Computed values

We ran DFT (r2SCAN) on Sr8Pd5Au in I-4 and found that its shear modulus μ is 14.0 GPa, its elastic modulus is 37.0 GPa, its ν is 0.32, its crystallographic density Dx is 5.69 g/cm^3, its bulk modulus is 34.4 GPa and its universal anisotropy index A^U is 1.2.
When Ba2ZnGe2O7 in P-42_1m is calculated with DFT (r2SCAN), the shear modulus μ is 36.0 GPa, the elastic modulus is 94.5 GPa, the ν is 0.31, the crystallographic density Dx is 5.09 g/cm^3, the bulk modulus is 83.5 GPa and the universal anisotropy index A^U is 0.04.
When Y2CoPtO6 in P2_1/c is calculated with r2SCAN+U, the shear modulus μ is 63.1 GPa, the elastic modulus is 170 GPa, the ν is 0.35, the crystallographic density Dx is 7.58 g/cm^3, the bulk modulus is 182 GPa and the universal anisotropy index A^U is 0.39.
When MnN2F4 in C2/m is calculated with r2SCAN+U+rVV10, the shear modulus μ is 10.4 GPa, the elastic modulus is 26.3 GPa, the ν is 0.26, the crystallographic density Dx is 2.69 g/cm^3, the bulk modulus is 11.6 GPa and the universal anisotropy index A^U is 8.3.
We ran DFT (r2SCAN) on Lu2Zr2Cu2O in I4/mmm and found that its shear modulus μ is 50 GPa and its elastic modulus is 129 GPa.
When FeRh5Pd2 in I4/mmm is calculated with DFT (r2SCAN), the shear modulus μ is 104 GPa, the elastic modulus is 272 GPa, the ν is 0.31, the crystallographic density Dx is 11.7 g/cm^3, the bulk modulus is 233 GPa and the universal anisotropy index A^U is 0.72.
When CaPdBi in Pnma is calculated with DFT (r2SCAN), the shear modulus μ is 26.5 GPa, the elastic modulus is 70.2 GPa, the ν is 0.32, the crystallographic density Dx is 8.14 g/cm^3, the bulk modulus is 63.5 GPa and the universal anisotropy index A^U is 0.24.
When Ta2V3Os in R-3m is calculated with DFT (r2SCAN), the shear modulus μ is 105 GPa and the elastic modulus is 275 GPa.
When Ti3Ru3AsP2 in Cm is calculated with r2SCAN+rVV10, the shear modulus μ is 95 GPa and the elastic modulus is 250 GPa.
We ran DFT (r2SCAN) on Y3Mg2Au3Sn in Amm2 and found that its shear modulus μ is 36.0 GPa, its elastic modulus is 94.5 GPa, its ν is 0.31, its crystallographic density Dx is 8.34 g/cm^3, its bulk modulus is 83.2 GPa and its universal anisotropy index A^U is 0.41.
We ran r2SCAN+rVV10 on Ba6AsP2 in C2/m and found that its shear modulus μ is 7.1 GPa, its elastic modulus is 18.1 GPa, its ν is 0.28, its crystallographic density Dx is 3.61 g/cm^3, its bulk modulus is 12.4 GPa and its universal anisotropy index A^U is 2.2.
Experiment gives Al4SiO8 (2:1 mullite, Pbam) a density of 3.125 g/cm³ (298 K, X-ray diffraction). Experiment gives Al4SiO8 (mullite, Pbam) a bulk modulus of 167.5 GPa (single crystal, 298 K, derived from single-crystal elastic constants, resonant ultrasound spectroscopy). We ran DFT (r2SCAN) on Al4SiO8 in C2/m and found that its shear modulus μ is 119 GPa, its elastic modulus is 300 GPa, its ν is 0.25, its crystallographic density Dx is 3.55 g/cm^3, its bulk modulus is 196 GPa and its universal anisotropy index A^U is 0.50.
When CuBe2CoO4 in R3m is calculated with r2SCAN+U, the shear modulus μ is 102 GPa and the elastic modulus is 263 GPa.
We ran DFT (r2SCAN) on MoCr4 in I4/m and found that its shear modulus μ is 113 GPa, its elastic modulus is 261 GPa, its ν is 0.15, its crystallographic density Dx is 7.49 g/cm^3, its bulk modulus is 124 GPa and its universal anisotropy index A^U is 0.25.
We ran r2SCAN+U on CeB4O6(OH)2Cl in Cc and found that its shear modulus μ is 47.8 GPa, its elastic modulus is 120 GPa, its ν is 0.26, its crystallographic density Dx is 3.36 g/cm^3, its bulk modulus is 79.5 GPa and its universal anisotropy index A^U is 1.6.
When beta-platinum dioxide in Pnnm is calculated with DFT (r2SCAN), the shear modulus μ is 99 GPa and the elastic modulus is 261 GPa.